trigonal Ba3Bi2O9Te (No. 165) was studied in rVV10, where its unit cell volume equals 510.9 Å³ and its number of formula units Z equals 2.
Within r2SCAN, TiTaSi2 (P-6m2) is found to have a unit cell volume of 61.35 Å³ and a number of formula units Z of 1.